{"formula": "Ba-La-Mg compound BaLa2Mg9", "sg": "R-3m", "xc": "r2SCAN meta-GGA", "remark": "metallic, and in good metals electrons carry most of the heat", "bulk modulus divided by modulus of rigidity": 1.79, "longitudinal sound velocity v_L [km s⁻¹]": 4.33, "transverse sound velocity [km s⁻¹]": 2.45, "mean sound velocity v_m [km s⁻¹]": 2.72, "Debye temperature θ_D [K]": 264, "lower limit of lattice thermal conductivity [W m⁻¹ K⁻¹]": 0.55}